DFT results

| compound | symmetry | system | functional | result |
|---|---|---|---|---|
| CaY2O4 | Fd-3m | O vacancy | the study of a defect in DD-RSH-CAM (with r2SCAN's lattice and size correction) | DD-RSH-CAM donor transition level below the conduction band minimum 2.07 eV; distance of the deepest charge transition level from the closer band edge, calculated with DD-RSH-CAM 3.30 eV |
| inverse spinel magnesium gallate | P4$_1$22, no. 91 | N replacing O | the study of a defect in DD-RSH-CAM (with r2SCAN's lattice and size correction) | DD-RSH-CAM donor transition level below the conduction band minimum 3.86 eV; DD-RSH-CAM acceptor transition level of the defect relative to the valence band maximum 3.80 eV; distance of the deepest charge transition level from the closer band edge, calculated with DD-RSH-CAM 2.59 eV |